Computed values

r²SCAN gives CaCsO$_4$Ta (R$\bar{3}$) a density of 4.66 g/cm³ and a cohesive energy of 6.13 eV/atom. r²SCAN predicts that cubic CaF$_6$Nb has a density of 2.70 g/cm³ and a cohesive energy of 5.34 eV/atom. optB86b-vdW gives BF$_5$Hg$_4$ (Cm) a density of 7.47 g/cm³. r2SCAN+rVV10 predicts that H$_8$RuSr (Pmmn) has a density of 3.65 g/cm³ and a cohesive energy of 3.03 eV/atom. r²SCAN predicts that O$_2$Si (Ima2) has a density of 1.86 g/cm³ and a cohesive energy of 6.45 eV/atom. Experimentally, O2Si (hexagonal) has a density of 2650 kg/m³, or 2.65 g/cm³ (298 K). Experimentally, O2Si (phase not stated) has a cohesive energy of 6.43 eV per atom (heats of formation). HSE gives Ho4MgS7 (Cm) a density of 5.81 g/cm³ and an energy above competing phases of 32 meV/atom. r²SCAN gives Rh$_4$SbScTi$_2$ (I4/mmm) a density of 8.93 g/cm³, an energy above competing phases of 230 meV/atom, a cohesive energy of 5.41 eV/atom and a states at Fermi level of 0.96 per eV per atom. r2SCAN+rVV10 gives B$_5$BeSe (C2/m) a density of 3.47 g/cm³, an energy above competing phases of 259 meV/atom, a cohesive energy of 5.45 eV/atom and a states at Fermi level of 0.04 per eV per atom. rev-vdW-DF2 gives GeTeZr (P4/nmm) a density of 7.44 g/cm³, an energy above competing phases of -63 meV/atom and a states at Fermi level of 0.19 per eV per atom. In experiments on GeTeZr (P4/nmm), the density is 7.51 g/cm³ (tetragonal, directly measured, not X-ray). GGA-PBEsol predicts that PtRhTi$_2$ (P4/mmm) has a density of 10.94 g/cm³, a mean distance to the nearest neighbour of 2.694 Å, a lattice constant a of 3.257 Å, a lattice constant c of 5.635 Å and a mean distance from the Ti site to its 14 nearest neighbours of 2.876 Å. r2SCAN+rVV10 predicts that ordered Rb$_{0.25}$Li$_{0.75}$Br (Pmn2$_1$) has a density of 3.05 g/cm³, an energy above competing phases of 53 meV/atom and a cohesive energy of 3.20 eV/atom. r²SCAN gives Ag$_2$Ga$_6$Pd (P$\bar{3}$m1) a density of 7.33 g/cm³, an energy above competing phases of 63 meV/atom, a cohesive energy of 3.08 eV/atom and a states at Fermi level of 0.34 per eV per atom. r²SCAN gives FLa$_2$NSe (P3m1) a density of 6.00 g/cm³, an energy above competing phases of 17 meV/atom and a cohesive energy of 5.92 eV/atom. r²SCAN gives CaRh$_2$Sn (Fm$\bar{3}$m) a density of 8.67 g/cm³, a cohesive energy of 4.63 eV/atom and a states at Fermi level of 0.30 per eV per atom. r²SCAN gives BCuMg$_2$Ni$_5$ (I4/mmm) a density of 6.76 g/cm³, an energy above competing phases of 30 meV/atom, a cohesive energy of 4.28 eV/atom and a states at Fermi level of 0.17 per eV per atom. GGA-PBEsol gives CsCl-type CuPd a density of 10.86 g/cm³, a mean distance to the nearest neighbour of 2.565 Å, a lattice constant a of 2.962 Å and a mean distance from the Pd site to its 8 nearest neighbours of 2.565 Å. Measurements on CuPd (Pm-3m) find a = 2.99 Å (CsCl type). GGA-PBE gives K3FeO4 (I-42m) a density of 2.53 g/cm³, an energy above competing phases of 17 meV/atom and a cohesive energy of 3.92 eV/atom. r²SCAN predicts that BeBr$_2$Li$_2$Te (R3m) has a density of 3.96 g/cm³, an energy above competing phases of 36 meV/atom and a cohesive energy of 3.26 eV/atom. r²SCAN predicts that CKO$_4$Ti$_4$ (R$\bar{3}$m) has a density of 4.75 g/cm³, a cohesive energy of 6.18 eV/atom and a states at Fermi level of 0.412 per eV per atom. r²SCAN predicts that Cu$_5$Ir$_8$Pt$_2$Zr$_5$ (P4/m) has a density of 14.82 g/cm³, a cohesive energy of 6.48 eV/atom and a states at Fermi level of 0.39 per eV per atom. r²SCAN predicts that AuHg$_2$Pd$_4$Sn (P4/mmm) has a density of 13.82 g/cm³, an energy above competing phases of 23 meV/atom, a cohesive energy of 3.30 eV/atom and a states at Fermi level of 0.39 per eV per atom. r²SCAN predicts that LaLuPbS$_4$ (Pnma) has a density of 6.20 g/cm³, an energy above competing phases of 30 meV/atom and a cohesive energy of 5.18 eV/atom. r2SCAN+rVV10 predicts that CdCs$_2$I$_5$Rb (I4/mcm) has a density of 4.41 g/cm³, an energy above competing phases of 19 meV/atom and a cohesive energy of 2.64 eV/atom. r²SCAN gives BaPdCd (P63/mmc) a density of 6.72 g/cm³, an energy above competing phases of 22 meV/atom, a cohesive energy of 2.94 eV/atom and a states at Fermi level of 0.41 per eV per atom.